DFT results

InBi(001) on NaTlO2(10-14) | r2SCAN+rVV10 (remark: this method failed a lab check: work of separation) | interface separation energy 0.35 J m-2
CuAl2(110) on InSe(0001) (P-6m2) | r2SCAN+rVV10 (remark: this method failed a lab check: work of separation) | interface separation energy 0.405 J m-2
Cmcm YGe(001) on R-3m PdCoO2(0001) | r2SCAN+rVV10 | interface separation energy 3.97 J m-2 | d_min (film–substrate) 2.35 angstrom | ΔΦ (YGe relative to PdCoO2) -1.25 eV
R-3m Al4C3(0001) on Fm-3m AgBr(100) | r2SCAN+rVV10 | interface separation energy 0.650 J m-2 | d_min (film–substrate) 2.44 angstrom | interfacial dipole -1.06 eV
Fm-3m Na2Te(111) on Fm-3m Mg2Ge(111) | r2SCAN+rVV10 | interface separation energy 0.38 J m-2 | d_min (film–substrate) 3.00 angstrom | interfacial dipole -0.94 eV
RbMnF3(100) on GaAs(100) | r2SCAN+rVV10 | interface separation energy 0.709 J m-2 | d_min (film–substrate) 2.02 angstrom | interfacial dipole -0.303 eV
MnS(100) on SrO(100) | r2SCAN+rVV10 | interface separation energy 1.11 J m-2 | d_min (film–substrate) 2.13 angstrom | interfacial dipole 3.03 eV
Ir4Si5(100) on InTe(110) | r2SCAN+rVV10 | interface separation energy 1.29 J m-2 | d_min (film–substrate) 2.57 angstrom | ΔΦ (Ir4Si5 relative to InTe) 0.29 eV
Pb(111) on Hf-ended SrHfO3(010) (orthorhombic perovskite structure) | r2SCAN+rVV10 (remark: this method failed a lab check: a work of adhesion's change between two substrates) | work of interfacial separation per unit area 0.61 J m-2 | work of adhesion (capped at twice the metal surface energy) 0.61 J m-2 | contact angle 72 deg
Im-3m Ta(110) on Fd-3m ZnGa2O4(110) | r2SCAN+rVV10 (remark: this method failed a lab check: work of separation) | interface separation energy 2.99 J m-2
CuAl2(211) on Mo2N(001), fit 2 | r2SCAN+rVV10 | interface separation energy 2.77 J m-2 | d_min (film–substrate) 2.00 angstrom | ΔΦ (CuAl2 relative to Mo2N) 0.516 eV
Na(110) on KBr(001) (rock salt structure) | r2SCAN+rVV10 (remark: this method failed a lab check: a work of adhesion's change between two substrates) | work of interfacial separation per unit area 0.150 J m-2 | work of adhesion (capped at twice the metal surface energy) 0.154 J m-2 | contact angle 114 deg